crystal	symmetry	functional	calculated energy band gap [eV]
AlBAs2	Cm, No. 8	HSE06@PBE	1.1
Rb8AuIn11	P6_3/m, No. 176	DD-r2SCANH with r2SCAN's spin-orbit coupling	1.1